DFT results

- Ca2GeO4 (#70), hole carriers: r2SCAN + spin-orbit coupling thermopower at 600 K for a doping level of 1e+18 cm⁻³ 763 μV/K, thermopower at 600 K for a doping level of 1e+19 cm⁻³ 564 μV/K, thermopower at 600 K for a doping level of 1e+20 cm⁻³ 368 μV/K, thermopower at 600 K for a doping level of 1e+21 cm⁻³ 179 μV/K
- norsethite BaMg(CO3)2 (#167), hole carriers: HSE06 + spin-orbit coupling thermopower at 600 K for a doping level of 1e+18 cm⁻³ 716 μV/K, thermopower at 600 K for a doping level of 1e+19 cm⁻³ 518 μV/K, thermopower at 600 K for a doping level of 1e+20 cm⁻³ 322 μV/K, thermopower at 600 K for a doping level of 1e+21 cm⁻³ 144 μV/K
- AgInO(SeO4) (#15), electrons as charge carriers: HSE06 + spin-orbit coupling thermopower at 600 K for a doping level of 1e+18 cm⁻³ -448 μV/K, thermopower at 600 K for a doping level of 1e+19 cm⁻³ -254 μV/K, thermopower at 600 K for a doping level of 1e+20 cm⁻³ -94 μV/K
- Ba2Ti4O9F2 (#12), electrons as charge carriers: HSE06 + spin-orbit coupling thermopower at 600 K for a doping level of 1e+18 cm⁻³ -726 μV/K, thermopower at 600 K for a doping level of 1e+19 cm⁻³ -528 μV/K, thermopower at 600 K for a doping level of 1e+20 cm⁻³ -329 μV/K, thermopower at 600 K for a doping level of 1e+21 cm⁻³ -124 μV/K
- Cu2BeSiSe4 (#121), hole carriers: r2SCAN + spin-orbit coupling (remark: The undoped crystal's own electrons and holes change the coefficient by 10 μV/K or more up to 10¹⁸ per cm³ at 900 K, and the second set's often at heavier doping and lower temperature too. Those values hang on the gap, and on giving electrons and holes the same relaxation time. r2SCAN usually makes a gap too narrow. HSE06 gives these bands a gap of 1.63 eV) thermopower at 600 K for a doping level of 1e+18 cm⁻³ 627 μV/K, thermopower at 600 K for a doping level of 1e+19 cm⁻³ 431 μV/K, thermopower at 600 K for a doping level of 1e+20 cm⁻³ 246 μV/K, thermopower at 600 K for a doping level of 1e+21 cm⁻³ 113 μV/K
- δ-Al(OH)3, hole carriers: HSE06 + spin-orbit coupling (remark: The holes are so heavy that they may hop rather than move in bands, which the calculation assumes) thermopower at 600 K for a doping level of 1e+18 cm⁻³ 875 μV/K, thermopower at 600 K for a doping level of 1e+19 cm⁻³ 676 μV/K, thermopower at 600 K for a doping level of 1e+20 cm⁻³ 478 μV/K, thermopower at 600 K for a doping level of 1e+21 cm⁻³ 281 μV/K
- half-Heusler TiCoSb (F-43m), holes: HSE06 + spin-orbit coupling thermopower at 600 K for a doping level of 1e+18 cm⁻³ 739 μV/K, thermopower at 600 K for a doping level of 1e+19 cm⁻³ 541 μV/K, thermopower at 600 K for a doping level of 1e+20 cm⁻³ 345 μV/K, thermopower at 600 K for a doping level of 1e+21 cm⁻³ 168 μV/K
- ZnInGaO4 (Cmcm), holes: HSE06 + spin-orbit coupling thermopower at 600 K for a doping level of 1e+18 cm⁻³ 782 μV/K, thermopower at 600 K for a doping level of 1e+19 cm⁻³ 583 μV/K, thermopower at 600 K for a doping level of 1e+20 cm⁻³ 386 μV/K, thermopower at 600 K for a doping level of 1e+21 cm⁻³ 194 μV/K
- Li3Ag2Ge3 (#224), electrons as charge carriers: HSE06 + spin-orbit coupling thermopower at 600 K for a doping level of 1e+18 cm⁻³ -18 μV/K, thermopower at 600 K for a doping level of 1e+19 cm⁻³ -18 μV/K, thermopower at 600 K for a doping level of 1e+20 cm⁻³ -20 μV/K, thermopower at 600 K for a doping level of 1e+21 cm⁻³ -30 μV/K
- KYS2 (R-3m), electrons: HSE06 + spin-orbit coupling thermopower at 600 K for a doping level of 1e+18 cm⁻³ -627 μV/K, thermopower at 600 K for a doping level of 1e+19 cm⁻³ -430 μV/K, thermopower at 600 K for a doping level of 1e+20 cm⁻³ -237 μV/K, thermopower at 600 K for a doping level of 1e+21 cm⁻³ -84 μV/K
- AgSeF5 (Cc), holes: r2SCAN + spin-orbit coupling (remark: The holes are so heavy that they may hop rather than move in bands, which the calculation assumes) thermopower at 600 K for a doping level of 1e+18 cm⁻³ 827 μV/K, thermopower at 600 K for a doping level of 1e+19 cm⁻³ 628 μV/K, thermopower at 600 K for a doping level of 1e+20 cm⁻³ 430 μV/K, thermopower at 600 K for a doping level of 1e+21 cm⁻³ 228 μV/K
- AgMg2AlTe4 (#121), electrons as charge carriers: r2SCAN + spin-orbit coupling thermopower at 600 K for a doping level of 1e+18 cm⁻³ -376 μV/K, thermopower at 600 K for a doping level of 1e+19 cm⁻³ -195 μV/K, thermopower at 600 K for a doping level of 1e+20 cm⁻³ -120 μV/K, thermopower at 600 K for a doping level of 1e+21 cm⁻³ -92 μV/K
- CaZrTeO6 (#163), hole carriers: r2SCAN + spin-orbit coupling (remark: The holes are so heavy that they may hop rather than move in bands, which the calculation assumes) thermopower at 600 K for a doping level of 1e+18 cm⁻³ 863 μV/K, thermopower at 600 K for a doping level of 1e+19 cm⁻³ 664 μV/K, thermopower at 600 K for a doping level of 1e+20 cm⁻³ 466 μV/K, thermopower at 600 K for a doping level of 1e+21 cm⁻³ 266 μV/K
- YNbPt2Sn2 (Pmn21), holes: HSE06 + spin-orbit coupling thermopower at 600 K for a doping level of 1e+18 cm⁻³ 622 μV/K, thermopower at 600 K for a doping level of 1e+19 cm⁻³ 425 μV/K, thermopower at 600 K for a doping level of 1e+20 cm⁻³ 230 μV/K, thermopower at 600 K for a doping level of 1e+21 cm⁻³ 75 μV/K
- KAlP4O12 (#12), electrons as charge carriers: HSE06 + spin-orbit coupling thermopower at 600 K for a doping level of 1e+18 cm⁻³ -507 μV/K, thermopower at 600 K for a doping level of 1e+19 cm⁻³ -311 μV/K, thermopower at 600 K for a doping level of 1e+20 cm⁻³ -135 μV/K
- PbZr3O8 (I-42m), holes: HSE06 + spin-orbit coupling thermopower at 600 K for a doping level of 1e+18 cm⁻³ 785 μV/K, thermopower at 600 K for a doping level of 1e+19 cm⁻³ 587 μV/K, thermopower at 600 K for a doping level of 1e+20 cm⁻³ 391 μV/K, thermopower at 600 K for a doping level of 1e+21 cm⁻³ 217 μV/K